Calculated properties

formula & symmetry & functional & remark & net moment [μB/formula unit] \\
\hline
LiSr₂ReH₆ & Fm3̄m, No. 225 & DFT (PBE) & - & 0.00 \\
La₃ErO₆ & R3̄, No. 148 & DFT (r2SCAN) & 4f moments left out & 0.00 \\
BaCrAsF & P4/nmm, No. 129 & DFT (r2SCAN) & - & 0.00 \\
MoAs & P6̄m2, No. 187 & DFT (r2SCAN) & - & 0.00 \\